WC gives Pt5 Ta3 W2 in P4/mmm a cell volume V (Z = 1) of 156.2 Å³ and a volume per atom of 15.62 Å³.
r²SCAN predicts that Ag1 Au2 La2 in P4/mbm has a volume of the conventional unit cell (10 atoms) of 261.0 Å³.
GFN1-xTB (tight binding) predicts that ordered Sn0.3Ge0.3Si0.4 in Imm2 has a unit cell volume of 511.2 Å³ and a number of atoms in the cell of 20.
PET-OMAD-S (machine-learned potential) gives Ga1 Pd1 Rh1 in I4mm a volume of the conventional unit cell (6 atoms) of 83.19 Å³ and a volume per atom of 13.87 Å³.